Computed values

ordered Ba0.5Sr2.5MgAg2 (space group I4/mmm, no. 139); DFT-PBEsol (remark: without LO-TO splitting); highest zone-center phonon frequency 163 cm⁻¹
Ru1 Si2 Ti1 Y2 (space group P-4m2, no. 115); DFT (r2SCAN); magnetisation 0.077 T; spin polarisation at Fermi level 24 %